hexagonal VNbCrN3 (space group P-62c, hexagonal) by LAK (remark: doubtful; another spin order may be lower) → net moment 1.32 μB/formula unit